DFT results

Calculations on n-type carriers in ordered Mg0.5Cd0.25Zn0.25Se (I-42m) with r²SCAN+SOC yield a Seebeck coefficient at 300 K (doping 1e+18 per cm³) of -270 μV/K, a Seebeck coefficient at 300 K (doping 1e+19 per cm³) of -105 μV/K and a Seebeck coefficient at 300 K (doping 1e+20 per cm³) of -28 μV/K.